Ag2CoMn3O8 (space group R3m, no. 160)
functional: PBE+U
net magnetic moment: 0.00 μB per formula unit

CuAu-ordered CuInS2 (space group P-4m2, no. 115)
functional: r2SCAN+rVV10
net magnetic moment: 0.00 μB per formula unit

FeW2N5 (space group C2221, no. 20)
functional: r2SCAN
net magnetic moment: 0.00 μB per formula unit

Y3CoCu (space group C2/m, no. 12)
functional: r2SCAN
net magnetic moment: 0.00 μB per formula unit

MgCoCuZn2As3 (space group P1, no. 1)
functional: r2SCAN+rVV10
remark: the magnetic order is undecided
net magnetic moment: 0.13 μB per formula unit

La2WO5 (space group P42/m, no. 84)
functional: r2SCAN
net magnetic moment: 0.00 μB per formula unit

Co3Ni (space group P2/m, no. 10)
functional: WC
remark: another spin order may be lower
net magnetic moment: 5.47 μB per formula unit

TeS2 (space group P-3, no. 147)
functional: r2SCAN+rVV10
net magnetic moment: 0.00 μB per formula unit

Cr3FeCo4 (space group I4/mmm, no. 139)
functional: r2SCAN
remark: doubtful: the cell isn't fully relaxed; other calculations of this phase find no net moment
net magnetic moment: 4.23 μB per formula unit

Hf2MnZn (space group P4/mmm, no. 123)
functional: r2SCAN
net magnetic moment: 0.00 μB per formula unit

Ba6HfO8 (space group Fm-3m)
functional: r2SCAN
net magnetic moment: 0.00 μB per formula unit

Ni4Cu3Ag2 (space group Imm2, no. 44)
functional: mBEEF
remark: another spin order may be lower
net magnetic moment: 2.40 μB per formula unit

AgCd2InS4 (space group I-42m, no. 121)
functional: r2SCAN+rVV10
net magnetic moment: 0.00 μB per formula unit

Li2CoO2 (space group P-3m1, no. 164)
functional: HSE06
remark: the magnetic order is undecided
net magnetic moment: 0.00 μB per formula unit

GaSnTaO6 (space group P42nm)
functional: r2SCAN+rVV10
net magnetic moment: 0.00 μB per formula unit

PaC (space group Fm-3m)
functional: r2SCAN
net magnetic moment: 0.00 μB per formula unit

In2SnSe (space group I-42d, no. 122)
functional: HSE06+D3
net magnetic moment: 0.00 μB per formula unit

VMoP2 (space group Imm2, no. 44)
functional: r2SCAN
net magnetic moment: 0.00 μB per formula unit

Pt5Si3 (space group Fmmm)
functional: r2SCAN
net magnetic moment: 0.00 μB per formula unit

PtGa2SiS6 (space group P21/c, no. 14)
functional: HSE06+D3
net magnetic moment: 0.00 μB per formula unit

CdSn2 (space group P6/mmm, no. 191)
functional: r2SCAN
net magnetic moment: 0.00 μB per formula unit

Sr4SiTeSe (space group I212121)
functional: r2SCAN+rVV10
net magnetic moment: 0.00 μB per formula unit

NaFeZn3F9 (space group P-6c2, no. 188)
functional: r2SCAN
remark: another spin order may be lower
net magnetic moment: 4.03 μB per formula unit

V3Cu2 (space group I4/mmm, no. 139)
functional: r2SCAN
net magnetic moment: 0.00 μB per formula unit